1. Nb$_{2}$Br$_{7}$F$_{3}$ in C2: vdW-DF-cx magnetic moment 0.00 μB/formula unit
2. CrAlO$_{2}$Cl$_{2}$ in Pmm2: rVV10 (remark: other calculations of this phase find no net moment) total magnetic moment 3.0 μB/formula unit
3. Mg$_{2}$ZnO$_{3}$ in P$\bar{3}$m1: r2SCAN+rVV10 total spin moment 0.00 μB/formula unit
4. CaNi2Ge2 in I4/mmm: r2SCAN+rVV10 net magnetic moment per formula unit 0.00 μB
5. Cs2AgInCl6 double perovskite in Fm-3m: r2SCAN magnetic moment per formula unit 0.00 μB
6. Y$_{2}$MoO$_{6}$ in P2$_{1}$2$_{1}$2$_{1}$: r2SCAN net moment 0.00 μB per formula unit
7. CaLaMg in P4/nmm: r2SCAN magnetic moment per formula unit 0.2 μB
8. CrSiO3 in Pmma: DD-r2SCANH (remark: not the ground state) magnetic moment per formula unit 4.0 μB
9. Fe4Pt3Ni in P4/mmm: LDA (remark: another spin order may be lower) magnetic moment 12.71 μB per formula unit
10. TaS$_{2}$I$_{2}$ in P$\bar{1}$: r2SCAN+rVV10 magnetic moment per formula unit 0.00 μB
11. HgAu2SnTe4 in Pc: r2SCAN+rVV10 total magnetic moment 0.00 μB per formula unit
12. Mg$_{5}$Al$_{15}$O$_{3}$ in P4/mmm: r2SCAN net magnetic moment 0.00 μB/formula unit
13. Fe$_{4}$AlSi$_{3}$ in Im$\bar{3}$m: r2SCAN magnetic moment 0.00 μB/formula unit
14. CuZr$_{4}$S$_{8}$ in F$\bar{4}$3m: r2SCAN magnetic moment per formula unit 0.00 μB
15. HoS in Fm-3m: r2SCAN (remark: 4f moments left out) net magnetic moment 0.00 μB/formula unit
16. Ba$_{4}$Ta$_{2}$O$_{9}$ in P6$_{3}$/m: r2SCANh total spin moment 0.00 μB/formula unit
17. NaSb$_{2}$F$_{9}$ in P3c1: r2SCAN+rVV10 net magnetic moment 0.00 μB per formula unit
18. CuF in F-43m: BLYP total magnetic moment per formula unit 0.00 μB
19. CuTiS$_{2}$ in R3m: r2SCAN+rVV10 net magnetic moment 0.00 μB/formula unit
20. K₂TiMoO₆ in R3m: r2SCAN net moment 0.00 μB per formula unit
21. Rh2Te5 in P-1: r2SCAN+rVV10 total magnetic moment per formula unit 0.00 μB
22. RbSbF$_{4}$ in P2$_{1}$/m: HSE06 total spin moment per formula unit 0.00 μB
23. CdCoO$_{2}$ in R3m: r2SCAN (remark: not the ground state) total magnetic moment per formula unit 3.02 μB
24. SrCaCoMoO$_{6}$ in I$\bar{4}$: r2SCAN (remark: another spin order may be lower) total spin moment 3.0 μB per formula unit
25. α-TiNBr: LDA magnetic moment per formula unit 0.00 μB
26. Ag$_{2}$ZnSnS$_{4}$ in Pc: r2SCAN net moment per formula unit 0.00 μB
27. Na$_{2}$FeNS in I2$_{1}$2$_{1}$2$_{1}$: r2SCAN magnetic moment 0.00 μB/formula unit
28. YCr2Ga2C in P4/mmm: r2SCAN (remark: another spin order may be lower) net moment per formula unit 3.34 μB
29. CrGa$_{2}$O$_{4}$ in P$\bar{3}$m1: vdW-DF2 (remark: another spin order may be lower) total magnetic moment per formula unit 3.44 μB
30. Co$_{5}$Cu$_{3}$ in Fmm2: PBEsol (remark: another spin order may be lower) total spin moment 8.07 μB per formula unit
31. HfAs$_{2}$O$_{5}$ in Pbcn: r2SCAN magnetic moment per formula unit 0.00 μB
32. K$_{2}$LiSb$_{3}$O$_{9}$ in Pnn2: HSE06 net moment per formula unit 0.00 μB